Crystal; Symmetry; Theory; Result
LaMn2N3Ni; I4/mmm; DFT-r2SCAN; conventional cell volume (28 atoms) 345.0 Å³
Al8Hf2MgZn; Pmm2; DFT-r2SCAN; "volume of the conventional unit cell 200.9 Å³; number of atoms in the cell 12"
In2PmPrTe4; P2/m; r2SCAN+rVV10; "volume of the unit cell 278.9 Å³; number of atoms in the cell 8"
F6Mn2V; Pbcn; DFT-r2SCAN; unit-cell volume (Z = 4) 453.2 Å³
Ag6SiZn; Pmm2; WC; "unit cell volume 130.1 Å³; number of atoms in the cell 8"
GaAl6SbAs6; Cm; GFN1-xTB (tight binding); unit cell volume (28 atoms) 629.5 Å³
CaLi2Te2; P-3m1; DFT-r2SCAN; "volume of the conventional unit cell 134.1 Å³; number of atoms in the cell 5; volume per atom 26.83 Å³"
lanthanum ferrite perovskite; Pnma; DFT-r2SCAN; "volume of the unit cell 242.8 Å³; number of formula units Z 4"
BaIrPtSi2; I-4m2; DFT-r2SCAN; "volume of the unit cell (10 atoms) 211.9 Å³; volume per atom 21.19 Å³"
zirconium disulfide; P6_3mc; r2SCAN+rVV10; "volume of the unit cell (6 atoms) 138.8 Å³; volume per atom 23.13 Å³"
calcium disulfide; Immm; N12; unit cell volume (Z = 2) 135.6 Å³
Cu4InLa; F-43m; DFT-r2SCAN; "unit cell volume 398.9 Å³; number of formula units Z 4"